Q: What does r2SCAN+rVV10 give for an aluminum (100)/Pd7Se4 (100) stack?
A: The W_sep is 3.21 J/m^2, the shortest nearest-neighbor distance across the interface is 2.35 Å and the work function of the film minus that of the substrate is -0.459 eV.

Q: What does r2SCAN+rVV10 give for P63/mmc Ti3Al(10-10) on Pm-3m HoRh(110)?
A: The W_sep is 3.72 J/m^2, the shortest nearest-neighbor distance across the interface is 2.37 Å and the work function of the film minus that of the substrate is -0.218 eV.

Task: estimate the r2SCAN+rVV10 result for the nickel (111)/beryllium oxide (11−20) interface (remark: this method failed a lab check: a work of adhesion's change between two substrates).
Answer: W_sep 0.90 J/m^2, adhesion energy Wad (capped at twice the metal's surface energy) 0.90 J/m^2 and contact angle 129 °
Experiment gives Ni on BeO a work of adhesion of 0.187 J/m² (liquid metal).

Task: estimate the r2SCAN+rVV10 result for a tungsten diboride (0001)/copper (100) stack, lattice match 2.
Answer: W_sep 4.47 J/m^2, shortest nearest-neighbor distance across the interface 2.54 Å and work function of the film minus that of the substrate 0.335 eV

Task: estimate the r2SCAN+rVV10 result for Imma Zn2SnO4(010) [spinel (110)] on F-43m InAs(110).
Answer: W_sep 1.55 J/m^2, shortest nearest-neighbor distance across the interface 2.11 Å and interface dipole (ID) -0.06 eV

Q: What does r2SCAN+rVV10 give for a tetragonal lead titanate (100)/sodium oxide (110) stack?
A: The W_sep is 2.26 J/m^2, the shortest nearest-neighbor distance across the interface is 1.87 Å and the interface dipole (ID) is 2.33 eV.

Task: estimate the r2SCAN+rVV10 result for a germanium selenide (100)/calcium hexafluoroplatinate (10-11) stack.
Answer: W_sep 0.30 J/m^2, shortest nearest-neighbor distance across the interface 2.74 Å and interface dipole (ID) -0.33 eV

Q: What does r2SCAN+rVV10 give for an yttrium niobate (010)/Zn2PN3 (100) stack?
A: The W_sep is 1.75 J/m^2, the shortest nearest-neighbor distance across the interface is 1.93 Å and the interface dipole (ID) is 0.79 eV.